According to r2SCAN, HfZn2Al3 in Cmmm has a mean atoms-in-molecules (AIM) charge on Hf of 0.85 e, a mean atoms-in-molecules (AIM) charge on Zn of -0.53 e and a mean atoms-in-molecules (AIM) charge on Al of 0.07 e.
According to r2SCAN+rVV10, TlAuCl2 in R-3m has a mean atoms-in-molecules (AIM) charge on Tl of 0.73 e, a mean atoms-in-molecules (AIM) charge on Au of 0.35 e and a mean atoms-in-molecules (AIM) charge on Cl of -0.54 e.
At the r2SCAN+U level, CaMg30TiO32 in P4/mmm shows a mean atoms-in-molecules (AIM) charge on Ca of 1.47 e, a mean atoms-in-molecules (AIM) charge on Mg of 1.74 e, a mean atoms-in-molecules (AIM) charge on Ti of 1.50 e and a mean atoms-in-molecules (AIM) charge on O of -1.73 e.
According to r2SCAN+U, Fr4NpF10 in I4/m has a mean atoms-in-molecules (AIM) charge on Fr of 0.94 e, a mean atoms-in-molecules (AIM) charge on Np of 3.20 e and a mean atoms-in-molecules (AIM) charge on F of -0.70 e.
According to r2SCAN, SrCu2Zn3 in Cmcm has a mean atoms-in-molecules (AIM) charge on Sr of 1.34 e, a mean atoms-in-molecules (AIM) charge on Cu of -0.37 e and a mean atoms-in-molecules (AIM) charge on Zn of -0.20 e.
At the r2SCAN+rVV10 level, Ba2H2Po in I4/mmm shows a mean atoms-in-molecules (AIM) charge on Ba of 1.39 e, a mean atoms-in-molecules (AIM) charge on H of -0.73 e and a mean atoms-in-molecules (AIM) charge on Po of -1.33 e.
According to r2SCAN, WFe2 in P63/mmc has a mean atoms-in-molecules (AIM) charge on W of 0.23 e and a mean atoms-in-molecules (AIM) charge on Fe of -0.11 e.
According to r2SCAN+U, Ba2NiTeO6 in Fm-3m has a mean atoms-in-molecules (AIM) charge on Ba of 1.60 e, a mean atoms-in-molecules (AIM) charge on Ni of 1.41 e, a mean atoms-in-molecules (AIM) charge on Te of 3.38 e and a mean atoms-in-molecules (AIM) charge on O of -1.33 e.
According to r2SCAN+U, Na2MnO2 in C2/c has a mean atoms-in-molecules (AIM) charge on Na of 0.84 e, a mean atoms-in-molecules (AIM) charge on Mn of 1.33 e and a mean atoms-in-molecules (AIM) charge on O of -1.51 e.
At the r2SCAN level, CuAl2-type iron hemiboride shows a mean atoms-in-molecules (AIM) charge on Fe of 0.35 e and a mean atoms-in-molecules (AIM) charge on B of -0.70 e.
According to r2SCAN+rVV10, Cs2RbRhCl6 in Fm-3m has a mean atoms-in-molecules (AIM) charge on Cs of 0.88 e, a mean atoms-in-molecules (AIM) charge on Rb of 0.85 e, a mean atoms-in-molecules (AIM) charge on Rh of 1.05 e and a mean atoms-in-molecules (AIM) charge on Cl of -0.61 e.
At the r2SCAN+U level, SrCa7Mn5Ti3O24 in Cm shows a mean atoms-in-molecules (AIM) charge on Sr of 1.60 e, a mean atoms-in-molecules (AIM) charge on Ca of 1.61 e, a mean atoms-in-molecules (AIM) charge on Mn of 2.02 e, a mean atoms-in-molecules (AIM) charge on Ti of 2.38 e and a mean atoms-in-molecules (AIM) charge on O of -1.26 e.
At the r2SCAN level, CaAlGe2 in P-3m1 shows a mean atoms-in-molecules (AIM) charge on Ca of 1.40 e, a mean atoms-in-molecules (AIM) charge on Al of 1.82 e and a mean atoms-in-molecules (AIM) charge on Ge of -1.61 e.
At the r2SCAN level, Pd9Si2 in Pnma shows a mean atoms-in-molecules (AIM) charge on Pd of -0.23 e and a mean atoms-in-molecules (AIM) charge on Si of 1.06 e.
At the r2SCAN+rVV10 level, Ag3Br2Cl in P3m1 shows a mean atoms-in-molecules (AIM) charge on Ag of 0.52 e, a mean atoms-in-molecules (AIM) charge on Br of -0.48 e and a mean atoms-in-molecules (AIM) charge on Cl of -0.58 e.
At the r2SCAN+rVV10 level, Sr2Pt3AgBi4 in P-4m2 shows a mean atoms-in-molecules (AIM) charge on Sr of 1.45 e, a mean atoms-in-molecules (AIM) charge on Pt of -1.11 e, a mean atoms-in-molecules (AIM) charge on Ag of -0.22 e and a mean atoms-in-molecules (AIM) charge on Bi of 0.16 e.
At the r2SCAN level, K2Sc2P2O in I4/mmm shows a mean atoms-in-molecules (AIM) charge on K of 0.76 e, a mean atoms-in-molecules (AIM) charge on Sc of 1.79 e, a mean atoms-in-molecules (AIM) charge on P of -1.82 e and a mean atoms-in-molecules (AIM) charge on O of -1.44 e.
At the r2SCAN+rVV10 level, Ba3Ga2As4 in C2/c shows a mean atoms-in-molecules (AIM) charge on Ba of 1.34 e, a mean atoms-in-molecules (AIM) charge on Ga of 0.61 e and a mean atoms-in-molecules (AIM) charge on As of -1.31 e.
At the r2SCAN level, trimagnesium diarsenide (Mg3As2) in P42/nmc shows a mean atoms-in-molecules (AIM) charge on Mg of 1.60 e and a mean atoms-in-molecules (AIM) charge on As of -2.41 e.
At the r2SCAN level, Ca7CrN6 in Pbcn shows a mean atoms-in-molecules (AIM) charge on Ca of 1.39 e, a mean atoms-in-molecules (AIM) charge on Cr of 1.56 e and a mean atoms-in-molecules (AIM) charge on N of -1.88 e.
According to r2SCAN+U, Rb3WF6 in P4/mnc has a mean atoms-in-molecules (AIM) charge on Rb of 0.91 e, a mean atoms-in-molecules (AIM) charge on W of 2.19 e and a mean atoms-in-molecules (AIM) charge on F of -0.82 e.
According to r2SCAN, Ti5Sn3P in P63/mcm has a mean atoms-in-molecules (AIM) charge on Ti of 1.15 e, a mean atoms-in-molecules (AIM) charge on Sn of -1.41 e and a mean atoms-in-molecules (AIM) charge on P of -1.52 e.
At the r2SCAN level, Ta5Ir4Au in P4/mmm shows a mean atoms-in-molecules (AIM) charge on Ta of 1.24 e, a mean atoms-in-molecules (AIM) charge on Ir of -1.30 e and a mean atoms-in-molecules (AIM) charge on Au of -1.02 e.
At the r2SCAN+U level, NiTeO4 in Imma shows a mean atoms-in-molecules (AIM) charge on Ni of 1.33 e, a mean atoms-in-molecules (AIM) charge on Te of 3.28 e and a mean atoms-in-molecules (AIM) charge on O of -1.15 e.